Calculated properties

Crystal; Space group; Method; Remark; Net moment [μB/formula unit]
K2InFeF6; Fm-3m; PBE+U; -; 0.00
Fe3Co2Ni; P4/mmm; r²SCAN; -; 13.45
Gd2CuSb4; P-4m2; r2SCAN+rVV10; -; 0.00
Sc6CoNiIn4; I4/mmm; mBEEF; -; 0.43
mcbirneyite (copper(II) orthovanadate); -; r2SCAN+U+rVV10; -; 0.00
D019 Mn3Ga; P63/mmc; r²SCAN; -; 3.83
NbV2P; P42/n; r²SCAN; -; 0.00
MnFe2Pb3; Cmmm; vdW-DF-cx; another spin order may be lower; 7.72
Nb3Si(PO4)6; R3; r²SCAN; -; 1.00
niobium dioxide chloride; P21/m; r2SCAN+D4; -; 0.00
CsU2O6; Imma; r2SCAN+U; -; 0.00
thoreaulite (SnTa2O6); -; HSE06; -; 0.00
Ni3Cu; R-3m; HSEsol; -; 2.55
InCrAsO6; P42nm; r2SCAN+U; -; 2.00
SnV2O6; C2/m; r2SCAN+U; -; 0.00
Zn15Ti16OsO48; R3; r2SCANh; -; 0.00